First-principles data

Crystal	Symmetry	Theory	Maximum phonon frequency ω$_{max}$ at Γ (with NAC) [cm-1]
K$_{10}$Co$_{4}$O$_{9}$	P1	r2SCAN+U, with HSE06's ε∞	682